{"compound": "beta-N4Si3", "space_group": "#176", "system": "silicon vacancy next to oxygen in an interstitial position", "method": "HSE06", "remark": "v_Si–O_i(0) can rearrange into a lower defect; v_Si–O_i can rearrange into a lower defect; v_Si can rearrange into a lower defect", "E_bind (energy cost of separating the pair) for neutral defects [eV]": 2.57}